DFT results

HfPd2Zn3 intermetallic (P4mm) by DFT (r2SCAN) => net magnetic moment 0.08 μB per atom
aluminum orthoborate (AlBO3) (C2/c) by PBE0 => calculated least direct gap 9.65 eV, density 3.82 g/cm³, energy above competing phases 61 meV/atom
NiPtBi3 (P21/m), +0.75% uniaxial strain along [001] by hybrid DFT (HSE06) => density of states within about 0.2 eV of the Fermi level 0.409 states/eV per atom, energy relative to the unstrained cell 0.020 meV/atom, uniaxial stress, positive in tension 0.300 GPa
SrV4O10 (strontium vanadium oxide) (P-1) by r2SCAN+U => bulk over shear modulus 2.19, longitudinal sound speed 6.44 km/s, transverse sound speed 3.43 km/s, mean sound speed 3.83 km/s, Debye temperature 487 K, minimum lattice thermal conductivity 1.3 W/(m K)
BaTiO3(110) [P4mm] covered by PdCoO2(01-12) [R-3m] by r2SCAN+rVV10 with HSE06 band edges (remark: this method failed a lab check: a barrier's change between two metals on one substrate) => electron barrier 0.201 eV, hole barrier 3.08 eV
Pd5GaBi intermetallic (P4/mmm) by DFT (r2SCAN) => states at Fermi level with spin-orbit coupling 0.19 per eV per atom
CsAgO (cesium silver oxide) (I4/mmm), (0 0 1) facet, top layer CsAgO, then CsAgO, from the bulk band edges by r2SCAN+rVV10 => surface ionization energy 3.79 eV
CaAu2 intermetallic (Imma) by hybrid DFT (HSE06) => calculated band gap 0.00 eV